DFT results

When L12 ScAl₃ (under an applied pressure of 2.5 GPa) is calculated with r2SCAN meta-GGA, the electrical resistivity at 300 K is 5.7 μΩ cm.
When cubic K₂TeCl₆ [#225] is calculated with r2SCAN meta-GGA, the density is 2.64 g/cc, the energy relative to competing phases is 18 meV atom⁻¹ and the cohesion energy is 2.75 eV per atom. Experimentally, K2TeCl6 (phase not stated) has a density of 2.645 g/cm³.